Compound & Theory & Remark & n-SBH [eV] & p-SBH [eV] \\
\hline
cubic titanium carbide (100) on top of cubic LuNiSb(100) & r2SCAN+rVV10 with HSE06 band edges & this method failed a lab check: a barrier's change between two metals on one substrate & 0.308 & 0.0361 \\